r²SCAN+U+rVV10 gives tetragonal Cl2 Cs2 F2 Mn1 (I4/mmm) a mh (∥ ab) of 27 m_e and a c-axis hole mass mh,c of 28 m_e.
r²SCAN+rVV10 predicts that trigonal Br6 Ce1 K1 Li1 (P-31c) has a mh (∥ ab) of 12 m_e and a c-axis hole mass mh,c of 8.0 m_e.